| compound | space group | system | theory | remark | result |
|---|---|---|---|---|---|
| Ti2Rh2SbAs | Pm, #6 | Sn(As), 1b lattice site, (x, y, z) = (0.62, 0.5, 0.37), growth limit where this defect forms most easily | r2SCAN with HSE06 band edges | - | formation energy in the 0 charge state with the Fermi level at the valence band maximum 0.51 eV; formation energy in the -1 charge state with the Fermi level at the valence band maximum 0.53 eV |
| α-Sr3(PO4)2 | R-3m | Sr vacancy, site 6c at 0 0 0.21, in the growth that favours it most | r2SCAN with HSE06 band edges | further charges may be stable | formation energy in the -1 charge state with the Fermi level at the valence band maximum 3.67 eV; formation energy in the -2 charge state with the Fermi level at the valence band maximum 5.35 eV |
| Zn3InGaO6 | R3m, #160 | F(O), Wyckoff position 3a at (0, 0, 0.57), chemical potentials most favourable to the defect | r2SCAN with HSE06 band edges | - | formation energy in the +1 charge state with the Fermi level at the valence band maximum -2.35 eV; formation energy in the 0 charge state with the Fermi level at the valence band maximum 0.41 eV |
| Cu2InBSe4 | I-4, #82 | Si(B), optimal growth conditions for forming the defect | r2SCAN with HSE06 band edges | - | formation energy in the +1 charge state with the Fermi level at the valence band maximum -0.12 eV; formation energy in the 0 charge state with the Fermi level at the valence band maximum 1.59 eV; formation energy in the -1 charge state with the Fermi level at the valence band maximum 3.40 eV |
| antimonselite (antimony selenide) | - | Ga(Sb), 4c site at fractional coordinates (0.36, 0.25, 0.96), growth optimized for forming this defect | r2SCAN+rVV10 with HSE06 band edges | further charges may be stable | formation energy in the 0 charge state with the Fermi level at the valence band maximum 0.73 eV; formation energy in the -1 charge state with the Fermi level at the valence band maximum 2.08 eV; formation energy in the -2 charge state with the Fermi level at the valence band maximum 3.13 eV |
| ordered Cd0.8Zn0.2Se | R3m, #160 | Fe(Zn), optimal growth conditions for forming the defect | r2SCAN+rVV10 with HSE06 band edges | - | formation energy in the +1 charge state with the Fermi level at the valence band maximum -0.34 eV; formation energy in the 0 charge state with the Fermi level at the valence band maximum 0.28 eV; formation energy in the -1 charge state with the Fermi level at the valence band maximum 2.70 eV |
| NaTa3O8 | Ibam, #72 | V(Na), optimal growth conditions for forming the defect | r2SCAN with HSE06 band edges | - | formation energy in the +2 charge state with the Fermi level at the valence band maximum 0.12 eV; formation energy in the -1 charge state with the Fermi level at the valence band maximum 2.61 eV |
| BaV8O21 | P-1, #2 | F(O), 2i site at (0.32, 0.69, 0.74), under the growth conditions most favorable for the defect | r2SCAN with HSE06 band edges | further charges may be stable | formation energy in the +1 charge state with the Fermi level at the valence band maximum -2.34 eV |
| Ca5Ge3O11 | P-1, #2 | V(O), 2i site at (0.29, 0.99, 0.1), under the growth conditions most favorable for the defect | r2SCAN with HSE06 band edges | further charges may be stable | formation energy in the +2 charge state with the Fermi level at the valence band maximum -4.29 eV; formation energy in the +1 charge state with the Fermi level at the valence band maximum -1.04 eV; formation energy in the 0 charge state with the Fermi level at the valence band maximum 1.50 eV |
| zinc-blende indium arsenide | - | Mo(i), optimal growth conditions for forming the defect | r2SCAN+rVV10 with HSE06 band edges | further charges may be stable | formation energy in the +4 charge state with the Fermi level at the valence band maximum 3.17 eV; formation energy in the +3 charge state with the Fermi level at the valence band maximum 2.60 eV; formation energy in the +2 charge state with the Fermi level at the valence band maximum 2.69 eV; formation energy in the +1 charge state with the Fermi level at the valence band maximum 3.05 eV |
| Sr5Ti2N6 | C2/c, #15 | Ti(i), optimal growth conditions for forming the defect | r2SCAN with HSE06 band edges | further charges may be stable | formation energy in the +1 charge state with the Fermi level at the valence band maximum 2.52 eV; formation energy in the 0 charge state with the Fermi level at the valence band maximum 4.77 eV |
| Lu5GaS9 | P-1, #2 | Zr(Lu), 2i site at (0.36, 0.16, 0.77), under the growth conditions most favorable for the defect | r2SCAN with HSE06 band edges | further charges may be stable | formation energy in the +1 charge state with the Fermi level at the valence band maximum -1.50 eV; formation energy in the 0 charge state with the Fermi level at the valence band maximum 0.60 eV; formation energy in the -1 charge state with the Fermi level at the valence band maximum 3.46 eV; formation energy in the -2 charge state with the Fermi level at the valence band maximum 6.60 eV |
| GaAlSb2 | R3m | Si on Al's site, in the growth that favours it most | r2SCAN+rVV10 with HSE06 band edges | - | formation energy in the +1 charge state with the Fermi level at the valence band maximum 0.16 eV; formation energy in the 0 charge state with the Fermi level at the valence band maximum 1.20 eV; formation energy in the -1 charge state with the Fermi level at the valence band maximum 2.78 eV |
| Mg3HgS4 | Pmn21 | S on Hg's site, in the growth that favours it most | r2SCAN with HSE06 band edges | - | formation energy in the +3 charge state with the Fermi level at the valence band maximum 1.02 eV; formation energy in the +2 charge state with the Fermi level at the valence band maximum 0.84 eV; formation energy in the +1 charge state with the Fermi level at the valence band maximum 1.28 eV; formation energy in the 0 charge state with the Fermi level at the valence band maximum 2.20 eV; formation energy in the -1 charge state with the Fermi level at the valence band maximum 4.29 eV; formation energy in the -2 charge state with the Fermi level at the valence band maximum 6.53 eV |
| NdB3O6 | C2/c | B vacancy, site 4e at 0 0.78 0.25, in the growth that favours it most | r2SCAN with HSE06 band edges | - | formation energy in the -3 charge state with the Fermi level at the valence band maximum 11.88 eV |
| PZT 50/50 | R3m, #160 | Ta(Pb), Wyckoff position 3a at (0, 0, 0), chemical potentials most favourable to the defect | r2SCAN with HSE06 band edges | further charges may be stable | formation energy in the +3 charge state with the Fermi level at the valence band maximum -3.27 eV; formation energy in the +2 charge state with the Fermi level at the valence band maximum -0.09 eV; formation energy in the +1 charge state with the Fermi level at the valence band maximum 3.21 eV |
| ordered Mg0.2Zn0.8S | P3m1, #156 | N(S), Wyckoff position 1a at (0, 0, 0.13), chemical potentials most favourable to the defect | r2SCAN with HSE06 band edges | further charges may be stable | formation energy in the +1 charge state with the Fermi level at the valence band maximum 3.26 eV; formation energy in the 0 charge state with the Fermi level at the valence band maximum 2.79 eV; formation energy in the -1 charge state with the Fermi level at the valence band maximum 3.35 eV |
| Cu2HgSiTeS3 | Cm | N on Te's site, in the growth that favours it most | r2SCAN with HSE06 band edges | - | formation energy in the 0 charge state with the Fermi level at the valence band maximum 3.45 eV; formation energy in the -1 charge state with the Fermi level at the valence band maximum 3.50 eV |
| CuScS2 | P3m1, #156 | Sc(i), optimal growth conditions for forming the defect | r2SCAN with HSE06 band edges | further charges may be stable | formation energy in the +3 charge state with the Fermi level at the valence band maximum 0.02 eV; formation energy in the +2 charge state with the Fermi level at the valence band maximum 1.04 eV; formation energy in the +1 charge state with the Fermi level at the valence band maximum 2.72 eV |
| Be2Ge2As3P | C2, #5 | Be(Ge), optimal growth conditions for forming the defect | r2SCAN with HSE06 band edges | further charges may be stable | formation energy in the 0 charge state with the Fermi level at the valence band maximum 1.59 eV; formation energy in the -1 charge state with the Fermi level at the valence band maximum 1.63 eV; formation energy in the -2 charge state with the Fermi level at the valence band maximum 1.77 eV |
| ordered Cd0.2Zn0.8Se | R3m, #160 | V(Zn), Wyckoff position 3a at (0, 0, 0.4), chemical potentials most favourable to the defect | r2SCAN with HSE06 band edges | further charges may be stable | formation energy in the +2 charge state with the Fermi level at the valence band maximum 2.07 eV; formation energy in the -1 charge state with the Fermi level at the valence band maximum 2.07 eV; formation energy in the -2 charge state with the Fermi level at the valence band maximum 2.82 eV |
| spinel zinc thioaluminate | - | V(Zn), optimal growth conditions for forming the defect | r2SCAN with HSE06 band edges | - | formation energy in the +2 charge state with the Fermi level at the valence band maximum -0.01 eV; formation energy in the +1 charge state with the Fermi level at the valence band maximum 1.47 eV; formation energy in the 0 charge state with the Fermi level at the valence band maximum 2.69 eV; formation energy in the -1 charge state with the Fermi level at the valence band maximum 2.93 eV; formation energy in the -2 charge state with the Fermi level at the valence band maximum 3.99 eV |
| zinc-blende gallium phosphide | - | P(i), optimal growth conditions for forming the defect | r2SCAN with HSE06 band edges | - | formation energy in the +3 charge state with the Fermi level at the valence band maximum 3.11 eV; formation energy in the +2 charge state with the Fermi level at the valence band maximum 3.14 eV; formation energy in the +1 charge state with the Fermi level at the valence band maximum 3.23 eV; formation energy in the 0 charge state with the Fermi level at the valence band maximum 3.88 eV; formation energy in the -1 charge state with the Fermi level at the valence band maximum 5.22 eV; formation energy in the -2 charge state with the Fermi level at the valence band maximum 7.93 eV |
| Tb3ONSe2 | C2/m | Tb vacancy, site 4i at 0.19 0 0.68, in the growth that favours it most | r2SCAN with HSE06 band edges | - | formation energy in the +3 charge state with the Fermi level at the valence band maximum 3.08 eV; formation energy in the +2 charge state with the Fermi level at the valence band maximum 3.44 eV; formation energy in the +1 charge state with the Fermi level at the valence band maximum 3.83 eV; formation energy in the 0 charge state with the Fermi level at the valence band maximum 5.21 eV; formation energy in the -2 charge state with the Fermi level at the valence band maximum 7.56 eV; formation energy in the -3 charge state with the Fermi level at the valence band maximum 9.00 eV |
| Sr2Hf3O8 | C2/m, #12 | Li(Sr), optimal growth conditions for forming the defect | r2SCAN with HSE06 band edges | - | formation energy in the +1 charge state with the Fermi level at the valence band maximum 1.96 eV; formation energy in the 0 charge state with the Fermi level at the valence band maximum 2.18 eV; formation energy in the -1 charge state with the Fermi level at the valence band maximum 3.44 eV |
| β-tantalum oxynitride | P2_1/c, #14 | W(Ta), optimal growth conditions for forming the defect | r2SCAN with HSE06 band edges | - | formation energy in the -1 charge state with the Fermi level at the valence band maximum 4.17 eV |
| TiO2-II | Pbcn | C on O's site, in the growth that favours it most | r2SCAN with HSE06 band edges | further charges may be stable | formation energy in the +4 charge state with the Fermi level at the valence band maximum -7.47 eV; formation energy in the +3 charge state with the Fermi level at the valence band maximum -4.44 eV; formation energy in the +1 charge state with the Fermi level at the valence band maximum 1.28 eV; formation energy in the 0 charge state with the Fermi level at the valence band maximum 3.98 eV; formation energy in the -1 charge state with the Fermi level at the valence band maximum 7.04 eV |
| SrMg3SiN4 | I41/a | N vacancy, site 16f at 0.05 0.08 0.2, in the growth that favours it most | r2SCAN with HSE06 band edges | further charges may be stable | formation energy in the +3 charge state with the Fermi level at the valence band maximum -2.43 eV; formation energy in the +2 charge state with the Fermi level at the valence band maximum -1.94 eV; formation energy in the +1 charge state with the Fermi level at the valence band maximum -0.88 eV; formation energy in the 0 charge state with the Fermi level at the valence band maximum 2.53 eV; formation energy in the -1 charge state with the Fermi level at the valence band maximum 6.51 eV |
| CuAu-ordered GaAs0.5P0.5 | - | H(i), optimal growth conditions for forming the defect | r2SCAN with HSE06 band edges | - | formation energy in the +1 charge state with the Fermi level at the valence band maximum 1.22 eV; formation energy in the -1 charge state with the Fermi level at the valence band maximum 3.29 eV |
| β-silicon carbide | - | Li(i), optimal growth conditions for forming the defect | r2SCAN with HSE06 band edges | - | formation energy in the +1 charge state with the Fermi level at the valence band maximum -0.20 eV; formation energy in the 0 charge state with the Fermi level at the valence band maximum 1.99 eV |
| monoclinic barium orthotitanate | - | Ti(i), optimal growth conditions for forming the defect | r2SCAN with HSE06 band edges | - | formation energy in the +2 charge state with the Fermi level at the valence band maximum -5.55 eV; formation energy in the 0 charge state with the Fermi level at the valence band maximum 3.43 eV; formation energy in the -1 charge state with the Fermi level at the valence band maximum 8.39 eV |
| AgCuCdSiS4 | I-4, #82 | V(Ag), optimal growth conditions for forming the defect | r2SCAN with HSE06 band edges | - | formation energy in the 0 charge state with the Fermi level at the valence band maximum 1.08 eV; formation energy in the -1 charge state with the Fermi level at the valence band maximum 1.23 eV |